First-principles data

According to DFT (r2SCAN), MnCaSe2 (space group #166) has a vibrational entropy at 50 K of 16.4 J/(mol K), a vibrational entropy at 100 K of 54.8 J/(mol K), a vibrational entropy at 200 K of 112.4 J/(mol K), a vibrational entropy at 298 K of 150.0 J/(mol K), a vibrational entropy at 600 K of 218.0 J/(mol K) and a vibrational entropy at 1000 K of 268.8 J/(mol K).

At the DFT (r2SCAN) level, PtCeSi (space group #109) shows an energy above the convex hull of 0.0 meV per atom, a cohesive energy per atom of 5.98 eV/atom, a N(E_F) of 1.01 per eV per atom, an unrenormalized Sommerfeld coefficient γ_0 of 7.14 mJ/(mol K²), a crystal density of 9.41 g/cm³ and a formation energy per atom including spin-orbit coupling of -1.203 eV/atom. Experiment gives it a Sommerfeld coefficient of 801 mJ/(mol K²) (LaPtSi type).

According to r2SCAN+rVV10, InSr3P3 (space group #62) has an isochoric molar heat capacity at 50 K of 56.0 J/(mol K), an isochoric molar heat capacity at 100 K of 113.4 J/(mol K), an isochoric molar heat capacity at 200 K of 153.3 J/(mol K), an isochoric molar heat capacity at 298 K of 164.5 J/(mol K), an isochoric molar heat capacity at 600 K of 172.2 J/(mol K) and an isochoric molar heat capacity at 1000 K of 173.6 J/(mol K).

According to PBEsol+DMFT, Fe3Mo (space group #221) has a Sommerfeld coefficient γ of 24.996 mJ/(mol K²).

At the PBEsol+DMFT level, Y3Co3In (space group Cmcm) shows a Sommerfeld coefficient γ of 27.377 mJ/(mol K²).

At the DFT (r2SCAN) level, La2MgIr4P3 (space group P-4m2) shows an energy above the convex hull of 73 meV per atom, a cohesive energy per atom of 5.82 eV/atom, a N(E_F) of 0.33 per eV per atom, an unrenormalized Sommerfeld coefficient γ_0 of 7.8 mJ/(mol K²), a crystal density of 11.04 g/cm³ and a formation energy per atom including spin-orbit coupling of -0.983 eV/atom.

At the DFT (r2SCAN) level, VFe14Zn (space group Cmmm) shows an energy above the convex hull of 15 meV per atom, a cohesive energy per atom of 4.49 eV/atom, a N(E_F) of 0.48 per eV per atom, an unrenormalized Sommerfeld coefficient γ_0 of 17.9 mJ/(mol K²) and a crystal density of 7.86 g/cm³.

According to r2SCAN+rVV10, Cu2Br3 (space group #44) has an energy above the convex hull of 22 meV per atom, a cohesive energy per atom of 2.93 eV/atom, a N(E_F) of 0.99 per eV per atom, an unrenormalized Sommerfeld coefficient γ_0 of 11.65 mJ/(mol K²) and a crystal density of 4.99 g/cm³.

At the DFT (r2SCAN) level, ZnAu4La5 (space group #123) shows an energy above the convex hull of 49 meV per atom, a cohesive energy per atom of 4.22 eV/atom, a N(E_F) of 0.78 per eV per atom, an unrenormalized Sommerfeld coefficient γ_0 of 18.5 mJ/(mol K²), a crystal density of 9.61 g/cm³ and a formation energy per atom including spin-orbit coupling of -0.750 eV/atom.

At the DFT (r2SCAN) level, SnPdTb (space group #62) (remark: 4f levels left out) shows an energy above the convex hull of 7 meV per atom, a N(E_F) of 0.45 per eV per atom, an unrenormalized Sommerfeld coefficient γ_0 of 3.18 mJ/(mol K²), a crystal density of 9.62 g/cm³ and a formation energy per atom including spin-orbit coupling of -0.987 eV/atom.

At the DFT (r2SCAN) level, Au5Ca6Sb (space group #71) shows an energy above the convex hull of 53 meV per atom, a cohesive energy per atom of 3.55 eV/atom, a N(E_F) of 0.44 per eV per atom, an unrenormalized Sommerfeld coefficient γ_0 of 12.4 mJ/(mol K²), a crystal density of 7.64 g/cm³ and a formation energy per atom including spin-orbit coupling of -0.871 eV/atom.

At the r2SCAN+U level, W3KCl9 (space group #162) shows a vibrational entropy at 50 K of 74 J/(mol K), a vibrational entropy at 100 K of 179 J/(mol K), a vibrational entropy at 200 K of 346 J/(mol K), a vibrational entropy at 298 K of 462 J/(mol K), a vibrational entropy at 600 K of 680 J/(mol K) and a vibrational entropy at 1000 K of 844 J/(mol K).

According to PBEsol+DMFT, Sc4CoZnAlGa (space group R3m) has a Sommerfeld coefficient γ of 19.144 mJ/(mol K²).

According to DFT (r2SCAN), ZnNi2Sc2 (space group #15) has an energy above the convex hull of 23 meV per atom, a cohesive energy per atom of 4.24 eV/atom, a N(E_F) of 0.64 per eV per atom, an unrenormalized Sommerfeld coefficient γ_0 of 7.50 mJ/(mol K²) and a crystal density of 5.77 g/cm³.

At the DFT (r2SCAN) level, Ge2SiO6 (space group #15) shows an isochoric molar heat capacity at 50 K of 27.9 J/(mol K), an isochoric molar heat capacity at 100 K of 63.9 J/(mol K), an isochoric molar heat capacity at 200 K of 114.3 J/(mol K), an isochoric molar heat capacity at 298 K of 147.6 J/(mol K), an isochoric molar heat capacity at 600 K of 195.3 J/(mol K) and an isochoric molar heat capacity at 1000 K of 212.4 J/(mol K).

According to DFT (r2SCAN), BiGa2Al(BO3)4 (space group C2) has a vibrational entropy at 50 K of 14 J/(mol K), a vibrational entropy at 100 K of 60 J/(mol K), a vibrational entropy at 200 K of 174 J/(mol K), a vibrational entropy at 298 K of 282 J/(mol K), a vibrational entropy at 600 K of 538 J/(mol K) and a vibrational entropy at 1000 K of 766 J/(mol K).